{"formula": "Y2Ga4ScAlN8", "sg": "Amm2", "xc": "HSE06 hybrid DFT", "unit cell volume [Å³]": 418.6, "number of atoms in the cell": 32}
{"formula": "trigonal indium aluminum arsenide In₂AlAs₃", "sg": "P3m1", "xc": "PBE+D3(BJ)", "volume of the conventional unit cell [Å³]": 159.1, "number of atoms in the cell": 6}
{"formula": "orthorhombic SnSi₅Ge₄", "sg": "Imm2", "xc": "HSE12", "unit cell volume [Å³]": 446.4, "number of formula units Z": 2}
{"formula": "orthorhombic ThSF₂", "sg": "Pmmn", "xc": "r2SCAN meta-GGA", "volume of the conventional unit cell (Z = 2) [Å³]": 130.1}